AgAuPb4 (I422) | MACE-MPA-0 (machine-learned potential) | unit-cell volume 322.6 Å³ | number of atoms in the cell 12